Computed values

* RbSiH₃ (rubidium silanide) (R3m, no. 160): DFT-HSE06 calculated least direct gap 3.74 eV
* CaNpAl₄ (F-43m, no. 216): DFT-r2SCAN density 5.12 g/cm³, cohesive energy 3.81 eV/atom
* MoSTe, nanosheet, 2L, θ = 180°, S atop Mo: PBE+D3(BJ) binding energy of the two layers 0.583 J/m²
* 3C-SiC (F-43m): PW91 mean electron mass 0.29 electron masses [measured: electron mass = 0.31 m_e (zincblende)]